DFT results

DFT-r2SCAN predicts that Ti6GaSb [#187] has a conventional cell volume (Z = 1) of 135.7 Å³.
DFT-PBEsol predicts that Nb2O5 [Cmmm] has a cell volume V of 192.0 Å³ and a number of atoms in the cell of 14.
MACE-MPA-0 (machine-learned potential) gives Mn3Si4 [I4/mmm] a cell volume of 154.3 Å³ and a number of formula units Z of 2.
DFT-PBEsol gives HfZrVN2 [#160] a cell volume (hexagonal axes, Z = 3) of 185.8 Å³ and a volume per atom of 12.39 Å³.
r2SCAN+U gives Ba4MnO5 [#2] a volume of the unit cell of 385.0 Å³ and a number of formula units Z of 2.
r2SCAN+rVV10 predicts that SnCdTe2 [#186] has a volume of the conventional unit cell (8 atoms) of 292.4 Å³.
DFT-r2SCAN predicts that Ti2RhNi [P4/mmm] has a volume of the unit cell of 56.06 Å³ and a number of formula units Z of 1.
HSEsol predicts that Ti2HfRh3 [#123] has a unit cell volume of 90.48 Å³ and a number of atoms in the cell of 6.